PET-MAD-S 1.6 (machine-learned potential) gives LaSnPd2 (space group P4/mmm) a cell volume V of 85.78 Å³ and a number of atoms in the cell of 4.